Computed values

## Nb2CS2 in Cmmm, no. 65
r2SCAN results
unit-cell volume: 178.9 Å³
number of atoms in the cell: 10
volume per atom: 17.89 Å³

## CuCdAlS3 in Cm, no. 8
MACE-MPA-0 (machine-learned potential) results
unit-cell volume (Z = 2): 252.8 Å³

## Si4Ge3Sn in R3m
LDA results
unit-cell volume (hexagonal axes, 24 atoms): 536.9 Å³

## FeCo2Pd in P4mm, no. 99
EAM (force field) results
unit-cell volume (Z = 1): 49.13 Å³

## Ga4As3Bi in P-4m2, no. 115
PBE results
unit-cell volume (Z = 1): 207.8 Å³

## NiTa2S6 in C2/m
r2SCAN+D3(BJ) results
unit-cell volume (Z = 2): 339.9 Å³
volume per atom: 18.88 Å³

## GdRuO4 in Pca21, no. 29
HSE06 results
unit-cell volume (24 atoms): 315.6 Å³

## KCu(CO3)F in Pmc21, no. 26
r2SCAN results
unit-cell volume: 179.8 Å³
number of formula units Z: 2
volume per atom: 12.84 Å³